r²SCAN+rVV10 predicts that Pd3Ge4 (R-3m) has a ρ_calc of 8.41 g/cm³, an E_hull (compound itself excluded from the hull) of 131 meV atom⁻¹, a cohesive energy (E_coh) of 4.47 eV atom⁻¹ and an electronic DOS g(EF) of 0.36 per eV per atom.
r²SCAN+rVV10 predicts that amorphous Ta55Hf27Al18 oxide (remark: a learned potential made the glass) has a density d of 7.58 g/cm³.
r²SCAN+rVV10 gives ZrW2O8 (zirconium tungstate) (No. 11) a ρ_calc of 6.53 g/cm³, an E_hull (compound itself excluded from the hull) of 120 meV atom⁻¹, a cohesive energy (E_coh) of 6.76 eV atom⁻¹ and an electronic DOS g(EF) of 0.08 per eV per atom. As measured, ZrW2O8 (cubic, ordered, P213) has a density of 5.0345 g/cm³ (0.3 K).
r²SCAN+rVV10 gives Rb7InGe8Te12 (No. 146) a ρ_calc of 4.54 g/cm³, an E_hull (compound itself excluded from the hull) of 120 meV atom⁻¹ and a cohesive energy (E_coh) of 3.03 eV atom⁻¹.
r2SCAN meta-GGA predicts that GaWO4F (No. 15) has a ρ_calc of 5.69 g/cm³ and a cohesive energy (E_coh) of 5.62 eV atom⁻¹.
r²SCAN+rVV10 gives amorphous Ge31Sb14Se55 (remark: a learned potential made the glass) a density d of 4.88 g/cm³.
r2SCAN meta-GGA predicts that AlLaPtAu (R3m) has a ρ_calc of 10.62 g/cm³, an average nearest-neighbor distance ⟨dNN⟩ of 2.747 angstrom, an a of 4.375 angstrom, a lattice constant c of 15.78 angstrom and an average distance from the Al site to its 6 nearest neighbors of 2.623 angstrom.
r2SCAN meta-GGA predicts that full-Heusler ScCo2Ga (no spin) has a ρ_calc of 7.50 g/cm³ and an electronic DOS g(EF) of 0.142 per eV per atom.
r2SCAN meta-GGA gives SrCa2MgTe4 (No. 166) a ρ_calc of 4.54 g/cm³, an E_hull (compound itself excluded from the hull) of 43 meV atom⁻¹ and a cohesive energy (E_coh) of 3.79 eV atom⁻¹.
r2SCAN meta-GGA predicts that Sr2Cd6In (No. 164) has a ρ_calc of 6.74 g/cm³, an E_hull (compound itself excluded from the hull) of 32 meV atom⁻¹, a cohesive energy (E_coh) of 1.69 eV atom⁻¹ and an electronic DOS g(EF) of 0.39 per eV per atom.
r2SCAN meta-GGA predicts that In2W2O5 (No. 2) has a ρ_calc of 7.76 g/cm³, an E_hull (compound itself excluded from the hull) of 104 meV atom⁻¹, a cohesive energy (E_coh) of 5.53 eV atom⁻¹ and an electronic DOS g(EF) of 0.30 per eV per atom.
r²SCAN+rVV10 predicts that indium tin oxide glass (Sn/(In+Sn) = 0.47) (remark: a learned potential made the glass) has a volumetric mass density of 6.711 g/cm³, a modulus of elasticity of 113.800 GPa, an average number of nearest neighbors per cation of 5.775, a mean bond distance of 2.117 angstrom and an energy of formation of -1.768 eV atom⁻¹.